Computed values

Ca2NiRh5B2 (space group P4/mbm)
functional: DFT-PBEsol
volume of the conventional unit cell: 266.2 Å³
number of atoms in the cell: 20

CsInI2 (space group C2/c, #15)
functional: DFT (LDA)
remark: doubtful: it relaxed to a cell whose proportions differ from the given one's by over 8%
conventional cell volume: 714.3 Å³
number of atoms in the cell: 16
volume per atom: 44.64 Å³

Fe2PdPt5 (space group Fmmm, #69)
functional: DFT-PBE
unit cell volume (Z = 4): 475.0 Å³

GeSi3C3Sn (space group Amm2)
functional: DFT-r2SCAN
cell volume (Z = 2): 224.2 Å³

B4NP2As (space group R3m, #160)
functional: DFT-r2SCAN
unit cell volume (hexagonal axes, 24 atoms): 258.9 Å³

ZrTi2Co2Si3 (space group Cmcm, #63)
functional: DFT-HSE06
unit cell volume (Z = 4): 445.0 Å³

CoPt2 (space group Cmcm, #63)
functional: DFT-r2SCAN
volume of the unit cell: 169.1 Å³
number of atoms in the cell: 12

ordered Hf0.5Zr0.5O2 (space group I41/a, #88)
functional: PET-MAD-S 1.6 (machine-learned potential)
cell volume V (24 atoms): 269.0 Å³